DFT results

| formula | space group | method | closest P–O contact distance [Å] | closest Co–O contact distance [Å] | closest Li–O contact distance [Å] | closest Mn–O contact distance [Å] |
|---|---|---|---|---|---|---|
| Li2CoMn(PO4)2 | P21/m | r2SCAN+U | 1.52 | 2.08 | 2.08 | 2.12 |